Computed values

1T-CrTe2 (space group P-3m1) by optB86b-vdW => net moment 2.45 μB per formula unit
WCu3As4 (space group #194) by r2SCAN+rVV10 => net moment 0.00 μB per formula unit
CuNiCo4 (space group #216) by PBEsol (remark: another spin order may be lower) => net moment 7.52 μB per formula unit
CeOs2B2 (space group #70) by r2SCAN+rVV10 (remark: the magnetic order is undecided) => net moment 0.4 μB per formula unit
Hf2ZrVN4 (space group #47) by PBEsol+SOC (remark: another spin order may be lower) => net moment 1.32 μB per formula unit
Fe7Al2 (space group P-3m1) by optB88-vdW+SOC => net moment 13.57 μB per formula unit
Sc4AgCu (space group #123) by HSE06 (remark: another spin order may be lower) => net moment 2.26 μB per formula unit
cubic Laves phase LuCo2 by r2SCAN => net moment 2.18 μB per formula unit
Y2GeI2 (space group #166) by PBE => net moment 0.00 μB per formula unit
Sr2Cu(OH)6 (space group P21/c) by r2SCAN => net moment 0.00 μB per formula unit
mullite-type Bi2Fe2Al2O9 by PBE+U => net moment 0.00 μB per formula unit
Nb3As4 (space group Cm) by r2SCAN+rVV10 => net moment 0.00 μB per formula unit
Ca3AlAs3 (space group Pnma) by r2SCAN+rVV10 => net moment 0.00 μB per formula unit
MnTi2HfO6 (space group #146) by r2SCAN (remark: another spin order may be lower) => net moment 5.51 μB per formula unit
NaNiRuB2 (space group #22) by PBE => net moment 0.00 μB per formula unit
KBa3BiTe2 (space group #9) by r2SCAN => net moment 0.00 μB per formula unit